DFT-r2SCAN run on MoAl3 in C2/m, (312) surface, ending in MoAl3 over MoAl3 finished: work function φ = 4.41 eV
DFT-r2SCAN run on Pt₅Pd₄(010) slab in Immm, 12.4 Å film finished: work function φ = 5.18 eV
DFT-r2SCAN run on MgPt₇Ge₂(116) slab in I4/mmm, 2 Pt termination above Ge finished: work function φ = 5.13 eV
r2SCAN+D3(BJ)-ATM run on Pd8SnAs2 in P-1, (100) surface, 13.4 Å film finished: work function φ = 4.79 eV
DFT-r2SCAN run on LaScGe(101) slab in I4/mmm, Sc termination above La finished: work function φ = 2.88 eV
DFT-r2SCAN run on RhPtIn₄(100) slab in P4/mmm, a half layer of RhIn₂ termination above PtIn₂ finished: work function φ = 4.21 eV
rev-vdW-DF2 run on LaAg₂Zn(112̄0) slab in R3̄m, 9.1 Å film finished: work function φ = 3.85 eV
DFT-r2SCAN run on Mg₅Al₇O₁₆(010) slab in P2/m, Mg₃AlO₄ termination above 2 O finished: work function φ = 5.47 eV
DFT-r2SCAN run on IrB₂(111̄) slab in C2/m finished: work function φ = 4.96 eV
DFT-r2SCAN run on MnFeCo6 in Amm2, (001) surface, ending in FeCo3 over MnCo3 finished: work function φ = 4.88 eV
DFT-r2SCAN run on NdRhSi₂(010) slab in Cmcm, a half layer of Si termination above Nd finished: work function φ = 4.08 eV
PBEsol+D3(BJ) run on Mg₂Zn₃Al₂(100) slab in C2/m, 9.1 Å film finished: work function φ = 3.92 eV
DFT-r2SCAN run on Sc₅ZrRh₆(010) slab in Cmmm, 6.7 Å film finished: work function φ = 4.01 eV
DFT-r2SCAN run on La₂Pt₃Ge(202̄5) slab in R3̄m finished: work function φ = 3.01 eV
DFT-PBEsol run on Ti4AuIn3 in P4/mmm, (110) surface, 8.3 Å film finished: work function φ = 4.16 eV
r2SCAN+rVV10 run on PdAg2S in Cmcm, (530) surface finished: work function φ = 4.43 eV
rev-vdW-DF2 run on NbMoS₄ in Cm, atomically thin sheet, 1 layer finished: work function φ = 6.23 eV
DFT-r2SCAN run on YNiP(0001) slab in P6₃/mmc, Y termination above NiP finished: work function φ = 3.91 eV
DFT-r2SCAN run on Sc₂CuGa₈(001) slab in P4/mmm finished: work function φ = 4.48 eV
DFT-r2SCAN run on Pd2S in Cmcm, (010) surface finished: work function φ = 5.34 eV
r2SCAN+rVV10 run on BiHgN(011) slab in P1̄, BiHg₀.₅ (out of BiHg) termination above Hg finished: work function φ = 4.10 eV
DFT-r2SCAN run on GdNiZn(101̄0) slab in P6̄2m, Ni termination above Gd finished: work function φ = 3.55 eV
HISS+SOC run on ZrAu₃(100) slab in Pmmn, 4.8 Å film finished: work function φ = 4.60 eV
DFT-r2SCAN run on Zr₄Al₃C₆(101̄2) slab in P6₃/mmc, Al termination above Zr (out of 3 Zr), C (out of AlC₂), Al, C (out of 4 C), AlC (out of AlC₂), Zr (out of 3 Zr), C, a half layer of C, Zr, Al, 2 Zr (out of 3 Zr), C (out of AlC₂), Al, 3 C (out of 4 C), AlC (out of AlC₂), 2 Zr (out of 3 Zr) and C finished: work function φ = 3.69 eV